Calculated properties

[r2SCAN] orthorhombic Al2 Ce1 Pt1 (space group Cmcm, orthorhombic): electrons per atom (filled shells, Ce 5d) = 2.2, band centre from the Fermi level (filled shells, Ce 5d) = -2.19 eV, electrons per atom (filled shells, Ce 4f) = 1.1, band centre from the Fermi level (filled shells, Ce 4f) = -0.28 eV, electrons per atom (filled shells, Pt 5d) = 8.9, band centre from the Fermi level (filled shells, Pt 5d) = -4.14 eV
[HSE06] Na2InAsIBr5 (space group P1): calculated smallest direct gap = 1.871 eV